Simulation summary

NaSrPt6B2 [P6/mmm]; r²SCAN; reflectance at 450 nm: 58 %; reflectance at 550 nm: 60 %; reflectance at 633 nm: 63 %; reflectance at 650 nm: 64 %
F-43m YNiSb(110) on Fm-3m Rb2S(110); r2SCAN+rVV10 with HSE06 band edges; valence band discontinuity ΔEv (positive if higher in YNiSb): 2.75 eV; conduction band discontinuity ΔEc (positive if higher in YNiSb): 0.187 eV
monoclinic Au3F8 [P21/c]; r2SCAN+rVV10; 5d orbital population per Au atom (occupied states): 8.8; centre of gravity of the occupied Au 5d states with respect to the top of the valence band: -2.92 eV; 2p orbital population per F atom (occupied states): 5.5; centre of gravity of the occupied F 2p states with respect to the top of the valence band: -3.85 eV
tetragonal CaMg2H6 [P4/mmm]; HSE; volume: 11.8 Å³/atom
monoclinic VTa5C6 [C2/m], in the VZr5C6 lattice; LDA; DOS within ~0.4 eV of EF: 0.461 states/eV per atom
monoclinic Al2GeS4 [C2/m]; r²SCAN; bandgap pressure coefficient αP: -34.7 meV/GPa; calculated dE_g/d ln V: 2.38 eV; calculated volume deformation potential of the minimum direct band gap: 5.02 eV; bulk modulus: 68.5 GPa
monoclinic MgPSeS2 [C2/m]; r2SCAN and r2SCAN+rVV10; ε∞: 5.13; ε_ionic: 2.61; index of refraction: 2.26; birefringence Δn: 0.401; reflectance in the transparent region below the gap: 0.150; electronic polarizability: 15.3 Å³ per formula unit
orthorhombic TaW2Ti [Imm2], in the TaW2Mo lattice; MACE-MPA-0 (machine-learned potential); lowest Γ-point phonon frequency excluding acoustic modes (imaginary reported as negative): 127.8 cm-1
Sc2InN3 [I4/mmm], +0.75% biaxial strain in the (001) plane; evGW0@PBEsol; calculated minimum direct band gap: 1.765 eV
rhombohedral perovskite BiAlO3, Cl_O defect; HSE (remark: further charges may be stable); (1+/0) level relative to the valence band maximum: 4.14 eV; (1+/0) level's depth below the conduction band minimum: 0.00 eV
hexagonal Y3Pd2Ag3 [P-62m]; r²SCAN; principal EFG component Vzz at the Y site: 5.04 ×10²¹ V/m²; ηQ(Y): 0.03; principal EFG component Vzz at the Pd site: 10.2 ×10²¹ V/m²; ηQ(Pd): 0.00; absolute value of the nuclear quadrupole coupling constant of palladium: 163 MHz; position of the highest-frequency peak in the palladium NQR spectrum: 48.9 MHz
B0.969Ga0.031P [F-43m], disordered solid solution; HSE; bandgap calculated with spin–orbit coupling (SOC): 1.91 eV; calculated bowing parameter b of the energy gap: 1.63 eV
Re2Os [P63/mmc]; r2SCAN, intrinsic part, bands filled at 300 K; spin Hall conductivity (r2SCAN): -38 ħ/e S/cm; collinear spin Hall conductivity from r2SCAN with spins parallel to the spin current: 56 ħ/e S/cm
monoclinic Bi3ScSe6 [P21/m]; r2SCAN+rVV10 shifted to the HSE06 gap; calculated blueshift of the absorption onset from the bandgap: 0.28 eV; absorption threshold for vertical transitions at α = 10 μm⁻¹: 2.05 eV; direct-transition absorption coefficient α(589 nm): 14 per μm; limiting efficiency of a 0.5-micrometre-thick solar cell based on the direct absorption spectrum: 23.5 %
NaTbP2S6 [P-1]; r²SCAN; mean on-site interatomic force constant (IFC) for Na: 20 N/m; mean on-site interatomic force constant (IFC) for Tb: 122 N/m; mean on-site interatomic force constant (IFC) for P: 393 N/m; mean on-site interatomic force constant (IFC) for S: 152 N/m
Na2CaSnBr6 [R3]; GGA-PBEsol; static relative permittivity: 10.4